Sc7Al3 (space group Immm)
functional: r2SCAN meta-GGA
magnetisation: 0.16 T
spin polarisation at Fermi level: 49 %